{"formula": "Ni3Cr2Ti(PO4)6", "sg": "R3", "xc": "r2SCAN+U", "hull distance [meV per atom]": 120, "DOS(EF) [per eV per atom]": 0.24, "bare Sommerfeld coefficient [mJ/(mol K²)]": 20.2, "density [g cm⁻³]": 3.56}
{"formula": "BaAgAu2Si", "sg": "P4/mmm", "xc": "r²SCAN", "hull distance [meV per atom]": 133, "crystal binding energy relative to isolated atoms [eV/atom]": 3.67, "DOS(EF) [per eV per atom]": 0.31, "bare Sommerfeld coefficient [mJ/(mol K²)]": 3.60, "density [g cm⁻³]": 9.09, "spin-orbit-corrected formation energy per atom [eV/atom]": -0.378}